Crystal, Symmetry, Method, Result
AuZn11In, C2/m, r2SCAN, E_above_hull 82 meV/atom; energy of cohesion 1.67 eV per atom; density of states at the Fermi level 0.28 per eV per atom; bare electronic specific heat coefficient γ 8.6 mJ/(mol K²); theoretical density 8.24 g/cm^3; formation energy per atom including spin-orbit coupling 0.015 eV per atom
CaLa2Pd4Ge3, P-4m2, r2SCAN, E_above_hull 80 meV/atom; energy of cohesion 4.65 eV per atom; density of states at the Fermi level 0.57 per eV per atom; bare electronic specific heat coefficient γ 13.3 mJ/(mol K²); theoretical density 7.68 g/cm^3
V12Pt3Al, Pmmm, r2SCAN, E_above_hull 22 meV/atom; energy of cohesion 5.23 eV per atom; density of states at the Fermi level 0.96 per eV per atom; bare electronic specific heat coefficient γ 36.0 mJ/(mol K²); theoretical density 9.30 g/cm^3; formation energy per atom including spin-orbit coupling -0.444 eV per atom
CeHg3, P6_3/mmc, r2SCAN, E_above_hull 0.0 meV/atom; energy of cohesion 1.78 eV per atom; density of states at the Fermi level 0.68 per eV per atom; bare electronic specific heat coefficient γ 6.40 mJ/(mol K²); theoretical density 12.16 g/cm^3